Simulation summary

| compound | symmetry | method | result |
|---|---|---|---|
| Mo$_2$S$_3$ | P2$_1$/m | r²SCAN | plasma frequency 2.84 eV; r.m.s. Fermi speed 4.01 ×10⁵ m/s; ρ$_0$ × λ 26.6 ×10⁻¹⁶ Ω m²; lowest Drude plasma frequency 0.96 eV; maximum plasma frequency 4.64 eV; best-axis ρλ 10.4 ×10⁻¹⁶ Ω m² |
| Rh$_3$As$_2$ | P$\bar{4}$m2 | r²SCAN | plasma frequency 3.72 eV; r.m.s. Fermi speed 4.20 ×10⁵ m/s; ρ$_0$ × λ 15.7 ×10⁻¹⁶ Ω m²; lowest Drude plasma frequency 3.58 eV; maximum plasma frequency 3.99 eV; best-axis ρλ 14.6 ×10⁻¹⁶ Ω m² |
| DyRh3Si2 | P6/mmm, No. 191 | r²SCAN | plasma frequency 4.96 eV; r.m.s. Fermi speed 7.96 ×10⁵ m/s; ρ$_0$ × λ 17.2 ×10⁻¹⁶ Ω m²; lowest Drude plasma frequency 2.82 eV; maximum plasma frequency 7.60 eV; best-axis ρλ 8.03 ×10⁻¹⁶ Ω m² |
| Ru$_6$NbHf$_5$ | Immm | r²SCAN | plasma frequency 4.03 eV; r.m.s. Fermi speed 5.29 ×10⁵ m/s; ρ$_0$ × λ 18.3 ×10⁻¹⁶ Ω m²; lowest Drude plasma frequency 3.83 eV; maximum plasma frequency 4.34 eV; best-axis ρλ 16.3 ×10⁻¹⁶ Ω m² |
| Au$_2$PdRhBa$_8$ | P2/m | r²SCAN | plasma frequency 1.79 eV; r.m.s. Fermi speed 3.52 ×10⁵ m/s; ρ$_0$ × λ 56.5 ×10⁻¹⁶ Ω m²; lowest Drude plasma frequency 1.70 eV; maximum plasma frequency 1.89 eV; best-axis ρλ 53.0 ×10⁻¹⁶ Ω m² |
| PuNi3-type Fe$_3$Gd | R$\bar{3}$m | r²SCAN | plasma frequency 2.68 eV; r.m.s. Fermi speed 2.65 ×10⁵ m/s; ρ$_0$ × λ 24.8 ×10⁻¹⁶ Ω m²; lowest Drude plasma frequency 2.38 eV; maximum plasma frequency 2.82 eV; best-axis ρλ 23.9 ×10⁻¹⁶ Ω m² |
| Al$_3$Cu$_7$Y$_2$ | P2/m | r²SCAN | plasma frequency 4.79 eV; r.m.s. Fermi speed 5.77 ×10⁵ m/s; ρ$_0$ × λ 13.2 ×10⁻¹⁶ Ω m²; lowest Drude plasma frequency 4.19 eV; maximum plasma frequency 5.44 eV; best-axis ρλ 10.3 ×10⁻¹⁶ Ω m² |
| Ru2P | Pnma | r²SCAN | plasma frequency 2.24 eV; r.m.s. Fermi speed 1.98 ×10⁵ m/s; ρ$_0$ × λ 21.1 ×10⁻¹⁶ Ω m²; lowest Drude plasma frequency 1.98 eV; maximum plasma frequency 2.52 eV; best-axis ρλ 18.1 ×10⁻¹⁶ Ω m² |
| VFe4Ga3 | Fmmm | r²SCAN | plasma frequency 2.12 eV; r.m.s. Fermi speed 2.45 ×10⁵ m/s; ρ$_0$ × λ 29.5 ×10⁻¹⁶ Ω m²; lowest Drude plasma frequency 1.75 eV; maximum plasma frequency 2.66 eV; best-axis ρλ 20.4 ×10⁻¹⁶ Ω m² |
| Pt$_2$MoGe$_2$Si | Pmc2$_1$ | r²SCAN | plasma frequency 3.48 eV; r.m.s. Fermi speed 5.91 ×10⁵ m/s; ρ$_0$ × λ 25.2 ×10⁻¹⁶ Ω m²; lowest Drude plasma frequency 2.57 eV; maximum plasma frequency 3.97 eV; best-axis ρλ 20.6 ×10⁻¹⁶ Ω m² |
| Ni12Ga3Al | P4/mmm | r²SCAN | plasma frequency 3.93 eV; r.m.s. Fermi speed 3.63 ×10⁵ m/s; ρ$_0$ × λ 12.9 ×10⁻¹⁶ Ω m²; lowest Drude plasma frequency 3.64 eV; maximum plasma frequency 4.07 eV; best-axis ρλ 12.1 ×10⁻¹⁶ Ω m² |
| Rh$_2$NiZr$_3$ | Cmmm | r²SCAN | plasma frequency 5.41 eV; r.m.s. Fermi speed 4.43 ×10⁵ m/s; ρ$_0$ × λ 7.94 ×10⁻¹⁶ Ω m²; lowest Drude plasma frequency 4.88 eV; maximum plasma frequency 5.86 eV; best-axis ρλ 6.90 ×10⁻¹⁶ Ω m² |
| Mg$_{24}$Tb$_5$ | I$\bar{4}$3m | r²SCAN | plasma frequency 2.63 eV; r.m.s. Fermi speed 3.28 ×10⁵ m/s; ρ$_0$ × λ 27.0 ×10⁻¹⁶ Ω m² |
| AlGa$_2$PdY | I$\bar{4}$m2 | r²SCAN | plasma frequency 4.72 eV; r.m.s. Fermi speed 6.30 ×10⁵ m/s; ρ$_0$ × λ 15.0 ×10⁻¹⁶ Ω m²; lowest Drude plasma frequency 4.65 eV; maximum plasma frequency 4.76 eV; best-axis ρλ 13.4 ×10⁻¹⁶ Ω m² |
| Pt$_4$PdCoFe$_2$ | P4mm | r²SCAN | plasma frequency 6.33 eV; r.m.s. Fermi speed 5.36 ×10⁵ m/s; ρ$_0$ × λ 7.99 ×10⁻¹⁶ Ω m²; lowest Drude plasma frequency 4.85 eV; maximum plasma frequency 6.96 eV; best-axis ρλ 6.28 ×10⁻¹⁶ Ω m² |
| PtPd$_2$Y$_8$ | C2/m | r²SCAN | plasma frequency 2.25 eV; r.m.s. Fermi speed 2.42 ×10⁵ m/s; ρ$_0$ × λ 24.7 ×10⁻¹⁶ Ω m²; lowest Drude plasma frequency 1.82 eV; maximum plasma frequency 2.58 eV; best-axis ρλ 19.0 ×10⁻¹⁶ Ω m² |